{"compound": "MgSiAs₂ (100) grown on cubic HfO₂ (111)", "method": "r2SCAN+rVV10 with HSE06 band edges", "VBO (MgSiAs₂ − HfO₂) [eV]": 3.48, "CBO (MgSiAs₂ − HfO₂) [eV]": -0.19}
{"compound": "InP (100) grown on CdSnP₂ (100), lattice match 2", "method": "r2SCAN+rVV10 with dielectric-dependent hybrid r2SCAN band edges", "remark": "not checked against measurements", "VBO (InP − CdSnP₂) [eV]": -0.09, "CBO (InP − CdSnP₂) [eV]": 0.16}
{"compound": "CuScS₂ (11-20) grown on BaAu₂P₄ (011)", "method": "r2SCAN+rVV10 with HSE06 band edges", "VBO (CuScS₂ − BaAu₂P₄) [eV]": -0.483, "CBO (CuScS₂ − BaAu₂P₄) [eV]": 0.599}
{"compound": "PrSF (001) grown on InP (110)", "method": "r2SCAN+rVV10 with HSE06 band edges", "remark": "4f levels left out", "VBO (PrSF − InP) [eV]": -1.58, "CBO (PrSF − InP) [eV]": -0.885}
{"compound": "Xe (100) grown on BaCeO₃ (010)", "method": "r2SCAN+rVV10 with HSE06 band edges", "VBO (Xe − BaCeO₃) [eV]": -2.75, "CBO (Xe − BaCeO₃) [eV]": 0.323}
{"compound": "Fm-3m Li2S(111) on Cmcm Ta3N5(001)", "method": "r2SCAN+rVV10 with HSE06 band edges", "VBO (Li₂S − Ta₃N₅) [eV]": -0.780, "CBO (Li₂S − Ta₃N₅) [eV]": 1.31}
{"compound": "Ag₂BaSnS₄ (001) grown on hexagonal CdS (11-20)", "method": "r2SCAN+rVV10 with HSE06 band edges", "VBO (Ag₂BaSnS₄ − CdS) [eV]": 1.32, "CBO (Ag₂BaSnS₄ − CdS) [eV]": 0.45}
{"compound": "t-HfO₂ (001) grown on Sr₃V₂O₈ (01-12)", "method": "r2SCAN+rVV10 with HSE06 band edges", "VBO (HfO₂ − Sr₃V₂O₈) [eV]": 0.41, "CBO (HfO₂ − Sr₃V₂O₈) [eV]": 1.48}
{"compound": "Sm₂O₂Te (103) grown on AlInAs₂ (100) [zincblende (110)]", "method": "r2SCAN+rVV10 with HSE06 band edges", "remark": "4f levels left out", "VBO (Sm₂O₂Te − AlInAs₂) [eV]": -0.83, "CBO (Sm₂O₂Te − AlInAs₂) [eV]": -0.20}
{"compound": "CaSO₄ (001) grown on Li₂CN₂ (101)", "method": "r2SCAN+rVV10 with HSE06 band edges", "VBO (CaSO₄ − Li₂CN₂) [eV]": -2.50, "CBO (CaSO₄ − Li₂CN₂) [eV]": 0.80}
{"compound": "Rb₃AuO (110) grown on cubic GaN (110)", "method": "r2SCAN+rVV10 with HSE06 band edges", "VBO (Rb₃AuO − GaN) [eV]": 0.525, "CBO (Rb₃AuO − GaN) [eV]": -1.51}
{"compound": "NaInSe₂ (01-12) grown on Bi₂Se₃O₁₀ (100)", "method": "r2SCAN+rVV10 with HSE06 band edges", "VBO (NaInSe₂ − Bi₂Se₃O₁₀) [eV]": 2.12}
{"compound": "HfSiO₄ (101) grown on CdZnTe₂ (100) [zincblende (110)]", "method": "r2SCAN+rVV10 with HSE06 band edges", "VBO (HfSiO₄ − CdZnTe₂) [eV]": -2.84, "CBO (HfSiO₄ − CdZnTe₂) [eV]": 2.92}
{"compound": "MgGeN₂ (100) grown on TbAsO₄ (110)", "method": "r2SCAN+rVV10 with HSE06 band edges", "remark": "4f levels left out", "VBO (MgGeN₂ − TbAsO₄) [eV]": 1.65, "CBO (MgGeN₂ − TbAsO₄) [eV]": -0.19}
{"compound": "Pbcn CaB2O4(001) on F-43m ZnTe(110)", "method": "r2SCAN+rVV10 with HSE06 band edges", "VBO (CaB₂O₄ − ZnTe) [eV]": -2.91, "CBO (CaB₂O₄ − ZnTe) [eV]": 2.27}
{"compound": "P42/mnm ZnSb2O6(100) on P21/c Ag2SiS3(001)", "method": "r2SCAN+rVV10 with HSE06 band edges", "VBO (ZnSb₂O₆ − Ag₂SiS₃) [eV]": -2.53, "CBO (ZnSb₂O₆ − Ag₂SiS₃) [eV]": -2.23}